With r2SCAN + spin-orbit coupling, we obtain for BeSnSb2 [I-42d] (remark: The undoped crystal's own electrons and holes change the coefficient by 10 μV/K or more up to 10¹⁹ per cm³ at 300 K, up to 10¹⁹ at 600 K and up to 10²⁰ at 900 K, and the second set's often at heavier doping and lower temperature too. Those values hang on the gap, and on giving electrons and holes the same relaxation time. r2SCAN usually makes a gap too narrow. HSE06 gives these bands a gap of 0.37 eV) a undoped conductivity over relaxation time (a, 300 K) of 0.37 ×10¹⁸ per Ω m s, a undoped conductivity over relaxation time (a, 600 K) of 2.1 ×10¹⁸ per Ω m s, a undoped conductivity over relaxation time (a, 900 K) of 4.9 ×10¹⁸ per Ω m s, a undoped conductivity over relaxation time (c, 300 K) of 0.20 ×10¹⁸ per Ω m s, a undoped conductivity over relaxation time (c, 600 K) of 1.1 ×10¹⁸ per Ω m s and a undoped conductivity over relaxation time (c, 900 K) of 2.6 ×10¹⁸ per Ω m s. With HSE06 + spin-orbit coupling, we obtain for ZnAlSbTe [R3m] a undoped conductivity over relaxation time (900 K) of 6.8e-05 ×10¹⁸ per Ω m s. Calculations on CaCu$_4$As$_2$ [R$\bar{3}$m] with r2SCAN + spin-orbit coupling (remark: The undoped crystal's own electrons and holes change the coefficient by 10 μV/K or more up to 10²¹ per cm³ at 300 K, up to 10²¹ at 600 K and up to 10²¹ at 900 K, and the second set's often at heavier doping and lower temperature too. Those values, of which some even have their sign reversed, hang on the overlap, and on giving electrons and holes the same relaxation time. r2SCAN can close a real gap. HSE06 gives these bands no gap) yield a undoped conductivity over relaxation time (a, 300 K) of 220 ×10¹⁸ per Ω m s, a undoped conductivity over relaxation time (a, 600 K) of 220 ×10¹⁸ per Ω m s, a undoped conductivity over relaxation time (a, 900 K) of 220 ×10¹⁸ per Ω m s, a undoped conductivity over relaxation time (c, 300 K) of 180 ×10¹⁸ per Ω m s, a undoped conductivity over relaxation time (c, 600 K) of 180 ×10¹⁸ per Ω m s and a undoped conductivity over relaxation time (c, 900 K) of 180 ×10¹⁸ per Ω m s. With r2SCAN + spin-orbit coupling, we obtain for CoSc$_7$Cl$_{12}$ [R$\bar{3}$] (remark: The undoped crystal's own electrons and holes change the coefficient by 10 μV/K or more up to 10¹⁹ per cm³ at 300 K, up to 10²¹ at 600 K and up to 10²¹ at 900 K, and the second set's often at heavier doping and lower temperature too. Those values hang on the gap, and on giving electrons and holes the same relaxation time. r2SCAN usually makes a gap too narrow. HSE06 gives these bands a gap of 0.65 eV) a undoped conductivity over relaxation time (a, 300 K) of 0.11 ×10¹⁸ per Ω m s, a undoped conductivity over relaxation time (a, 600 K) of 1.3 ×10¹⁸ per Ω m s, a undoped conductivity over relaxation time (a, 900 K) of 2.7 ×10¹⁸ per Ω m s, a undoped conductivity over relaxation time (c, 300 K) of 0.11 ×10¹⁸ per Ω m s, a undoped conductivity over relaxation time (c, 600 K) of 1.2 ×10¹⁸ per Ω m s and a undoped conductivity over relaxation time (c, 900 K) of 2.7 ×10¹⁸ per Ω m s.